DFT results

Compound	Space group	System	experiment	Functional	Remark	Result
SrHN	I4mm	-	-	r2SCAN meta-GGA	-	lowest ω_opt(Γ) (< 0 if imaginary) 216.4 cm-1; mean electronic dielectric constant ε∞ 4.148; n_avg (long-wavelength limit, mean over directions) 2.037; signed birefringence (nε − nω) -0.073
fcc Fe	-	(311) surface plane	Fe (γ, Fm-3m): work function = 4.68 eV (photoelectric)	r2SCAN meta-GGA	-	E_vac − EF 4.2 eV
FeSn2F6	P21/c	-	-	r²SCAN+U	-	net magnetic moment μ 0.0 μ_B/atom
Pd3PtAs2	Cmc2_1, orthorhombic	-	-	r2SCAN meta-GGA	-	Drude plasma frequency 2.87 eV; Fermi velocity vF (rms) 4.04 ×10⁵ m/s; ρ0 × λ 25.3 ×10⁻¹⁶ Ω m²; lowest free-carrier plasma energy 2.65 eV; plasma frequency along the direction where it is highest 3.00 eV; ρ0λ along the best axis 23.1 ×10⁻¹⁶ Ω m²
Ca2MgPAs	Cmc2_1, orthorhombic	(100) surface plane, film 8.4 angstroms in thickness	-	HSE06 hybrid DFT	-	surface energy γ 1.0 J/m²
Nb4VS8	P63/mmc	neutral S vacancy, site 4f at 1/3 2/3 0.12, S-rich	-	r2SCAN meta-GGA	-	E_f (unrelaxed) 3.53 eV; change in total magnetization -0.7 Bohr magnetons
VPdGa2	P4/mmm, tetragonal	-	-	r2SCAN meta-GGA	-	per-atom electron population of the occupied V(3d) states 3.9; DOS-weighted average of E − EF over occupied V 3d states -1.77 eV; per-atom electron population of the occupied Pd(4d) states 9.3; DOS-weighted average of E − EF over occupied Pd 4d states -3.54 eV; per-atom electron population of the occupied Ga(4s) states 1.0; DOS-weighted average of E − EF over occupied Ga 4s states -7.44 eV
MgNi5P2	Immm, orthorhombic	-	-	r2SCAN meta-GGA	-	elastic stiffness constant C44 61.3 GPa; elastic stiffness constant C55 86.0 GPa; elastic stiffness constant C66 76.4 GPa
SrLaN4	P4/mmm, tetragonal	-	-	r2SCAN meta-GGA	the magnetic order is undecided	maximum on-site magnetic moment 0.21 Bohr magnetons; Js 0.08 T; unsigned degree of spin polarisation at EF 47 %; FM stabilisation energy against the most favourable competing order 1 meV per magnetic atom
full-Heusler Fe2TiSi	-	V_Ti	-	r²SCAN with HSE06 band edges	-	number of singly occupied orbitals in the +2 charge state 4; number of singly occupied orbitals in the +1 charge state 1; number of singly occupied orbitals in the 0 charge state 2; number of singly occupied orbitals in the -1 charge state 1; number of singly occupied orbitals in the -3 charge state 1; number of singly occupied orbitals in the -4 charge state 0.00
AlVO4	C2/m	interstitial H	-	DD-RSH-CAM	-	(0/1+) CTL above the VBM 2.33 eV; (0/1+) CTL below the CBM 2.74 eV
Ca3SeS2	P-3m1, trigonal	(10-12) surface plane, Ca3SeS2 termination above Ca3SeS2, from the bulk band edges	-	HSE06 hybrid DFT	-	CBM depth below vacuum 2.1 eV
ZnSc3N2	P6_3/mmc, hexagonal	(0001) surface plane	-	r2SCAN meta-GGA	-	surface energy γ 1.3 J/m²
ScFe2Ge2	Pbcm	-	-	r2SCAN meta-GGA	-	cell volume per atom 14 Å³/atom
Ge3C3Sb2	P-1, triclinic	-	-	r²SCAN+rVV10	-	formation energy 0.1 eV/atom
nickel substitution for tungsten at the WSi2(110)/Si(111) interface	-	1.95×10¹⁴ cm⁻²	-	r2SCAN meta-GGA	another sort of site lies lower; the contact is strongly strained; a lone dopant may differ; an idealized interface; this method failed its lab check	interstitial energy in the silicon interior with respect to the main interface site 0.86 eV; relative energy when substituting for Si in the first WSi2 atomic layer (main interface site = 0) -1.10 eV; ΔE (substituting for W in WSi2 atomic layer 2, relative to the main interface site) 0.00 eV; energy change on moving the impurity from the main interface site to the W site in the bulk of WSi2 1.15 eV